O2Ti-II in Pbcn, no. 60 by r2SCAN meta-GGA -> mean surface energy of the equilibrium morphology 1.10 J/m², fractional area of the dominant set of symmetry-equivalent faces on the Wulff polyhedron 54 %, Wulff shape flatness 1.09, crystal elongation from the Wulff construction 1.07, sphericity of the Wulff shape 0.94, nanoparticle formation energy (size 5 nm) -3.230 eV/atom [experiment: O2Ti (rutile, P42/mnm): mean surface energy = 2.2 J/m² (surface enthalpy)]
chromium(110)/lanthanum bromide (10-10) interface by r2SCAN+rVV10 (remark: this method failed a lab check: work of separation) -> work of separation 0.673 J/m²
ZnPS3 on PtSe2 by HSE06 with r2SCAN's spin-orbit shift -> calculated bandgap of PtSe2 1.74 eV, calculated bandgap of ZnPS3 3.43 eV
ErN6TmW2 in C2/c, no. 15 by r2SCAN shifted to the HSE06 gap -> long-wavelength index of refraction 2.54, optical dielectric constant 6.47, real refractive index (589 nm) 2.69, birefringence Δn at long wavelengths 0.090, Δn at 589 nm 0.095, constringence 13
AuInS in P2_1/c, no. 14, Cl(S) by r2SCAN with HSE06 band edges (remark: further charges may be stable) -> (0/+) level relative to the valence band maximum 1.37 eV, (0/+) level's depth below the conduction band minimum 0.02 eV
Co2Ga2Sn in P-3m1, no. 164 by r2SCAN meta-GGA -> volume 14.8 Å3/atom
Ga3In4Sr in P4/mmm, no. 123 by r2SCAN meta-GGA -> imaginary dielectric function ε_2 (interband only) at 3 eV 18, imaginary dielectric function ε_2 (interband only) at 5 eV 3.2
Ga3Sb3Ti10 in P-62m, no. 189 by r2SCAN meta-GGA -> Fermi-level density of states 0.61 per eV per atom